{"formula": "monoclinic C2H6Hg", "sg": "P2_1/c, #14", "xc": "rVV10", "unit cell volume (Z = 4) [Å³]": 381.7}
{"formula": "hexagonal SnZnSSe", "sg": "P-6m2, #187", "xc": "rev-vdW-DF2", "unit cell volume [Å³]": 231.9, "number of atoms in the cell": 8}
{"formula": "tetragonal SnHgS2 (tin mercury sulfide)", "sg": "P4/mmm, #123", "xc": "DFT (PBEsol)", "volume of the conventional unit cell [Å³]": 87.21, "number of formula units Z": 1}
{"formula": "rock-salt hafnium nitride", "sg": "Fm-3m, #225", "xc": "LAK", "cell volume V (8 atoms) [Å³]": 94.12}
{"formula": "hexagonal CaMg4Hf intermetallic", "sg": "P-6m2, #187", "xc": "MACE-MPA-0 (machine-learned potential)", "unit cell volume [Å³]": 298.4, "number of atoms in the cell": 12, "volume per atom [Å³]": 24.87}
{"formula": "CePt4Al4", "sg": "I4/mmm", "xc": "r2SCAN meta-GGA", "unit cell volume (18 atoms) [Å³]": 309.2}
{"formula": "rhombohedral HfSn2S6 (hafnium tin sulfide)", "sg": "R-3, #148", "xc": "r2SCAN+D3(BJ)", "volume of the unit cell (hexagonal axes, 27 atoms) [Å³]": 623.6}
{"formula": "monoclinic CaYLiS3 (calcium yttrium lithium sulfide)", "sg": "C2/m, #12", "xc": "HSE06 hybrid DFT", "conventional cell volume [Å³]": 507.1, "number of formula units Z": 4}